r²SCAN+U predicts that NiSi(BO3)2 in R-3 has an electron mass (in the ab plane) of 7.0 m_e and an electron mass (along c) of 9.2 m_e.
r²SCAN with HSE06 band edges gives F on O's site in Na2Te2O5 in C2/c (site 8f at 0.15 0.5 0.25) a zero phonon line (hole capture at charge -1) of 2.39 eV, a relaxation energy (hole capture at charge -1) of 1.56 eV, a mean phonon energy (hole capture at charge -1) of 29 meV, a classical barrier to nonradiative capture (hole capture at charge -1) of 0.11 eV, an emission peak if radiative (hole capture at charge -1) of 0.82 eV and an emission width at 300 K (hole capture at charge -1) of 0.70 eV.
r²SCAN + spin-orbit coupling gives HgZnTe2 in Pmn21 (remark: The undoped crystal's own electrons and holes change the coefficient by 10 μV/K or more up to 10¹⁸ per cm³ at 600 K and up to 10¹⁹ at 900 K, and the second set's often at heavier doping and lower temperature too. Those values, of which some even have their sign reversed, hang on the gap, and on giving electrons and holes the same relaxation time. r2SCAN usually makes a gap too narrow. HSE06 gives these bands a gap of 0.69 eV) a undoped carriers of each sign (300 K) of 2.8e+15 per cm³, a undoped carriers of each sign (600 K) of 2.2e+17 per cm³ and a undoped carriers of each sign (900 K) of 1.3e+18 per cm³.
r²SCAN+U gives brownmillerite-type Ca2Cr2O5 an electron density of states mass of 5.5 m_e, an effective density of conduction states at 300 K of 3.2e+20 per cm³, a distance to the next conduction band of its spin of 0.00 eV, a hole mass of 2.4 m_e, a hole density of states mass of 7.0 m_e and an effective density of valence states at 300 K of 4.7e+20 per cm³.
vdW-DF2 predicts that Sr2LuFeO6 in Fm-3m (remark: not the ground state) has a lowest optical phonon at the zone centre (negative if imaginary) of -134.9 cm⁻¹.
hybrid DFT (HSE06) gives B on Al's site next to S on N's site in wurtzite AlN in P63mc (remark: shallow levels aren't counted) a highest stable charge of 1 e and a lowest stable charge of -1 e.
r²SCAN+U+rVV10 gives LiTl2TiBr6 in C2/m a nearest neighbours (Ti–Br) of 2.57 Å, a nearest neighbours (Li–Br) of 2.63 Å and a nearest neighbours (Tl–Br) of 3.37 Å.
DD-RSH-CAM predicts that a vacant oxygen site in lanthanum carbonate fluoride in P-62m (3g (0.42, 0, 0.5)) (remark: The perfect crystal gains by a distortion that a defect or a carrier set off in another calculation, so it is probably unstable at 0 K, and these numbers are for the undistorted form) has a transition level above valence band (+2/+1) of 4.21 eV, a transition level below conduction band (+2/+1) of 5.02 eV, a transition level above valence band (+1/0) of 4.52 eV, a transition level below conduction band (+1/0) of 4.71 eV, a transition level above valence band (0/-1) of 7.46 eV and a transition level below conduction band (0/-1) of 1.77 eV.